Calculated properties

CaMn3O4 (I-42m)
functional: r2SCAN
volume of the conventional unit cell: 220.3 Å³
number of atoms in the cell: 16
volume per atom: 13.77 Å³

palladium(II) oxychloride (I41/amd)
functional: r2SCAN
conventional cell volume: 400.6 Å³
number of atoms in the cell: 20

Li2ZnGe (F-43m)
functional: AM05
unit-cell volume: 225.0 Å³
number of atoms in the cell: 16

Pt3Cu4Zn (Pmmm)
functional: r2SCAN
unit cell volume (Z = 1): 105.5 Å³
volume per atom: 13.19 Å³

Hf2ZrSnSe8 (C2/m)
functional: rev-vdW-DF2
cell volume (Z = 2): 625.1 Å³

NaPCO (R-3)
functional: LDA
unit-cell volume (hexagonal axes): 1109 Å³
number of atoms in the cell: 72

Li2BrCl (P4/mmm)
functional: MACE-MPA-0 (machine-learned potential)
cell volume: 76.76 Å³
number of atoms in the cell: 4

RbNi2S3 (R-3m)
functional: r2SCAN
volume of the conventional unit cell (hexagonal axes): 767.9 Å³
number of atoms in the cell: 36